| formula | symmetry | method | result |
|---|---|---|---|
| Ge2TeSe | C2/m | r2SCAN+rVV10 | unit cell volume 418.6 Å³; number of atoms in the cell 16 |
| BaSrIn | F-43m | MS-B86bl | unit cell volume (Z = 4) 584.4 Å³ |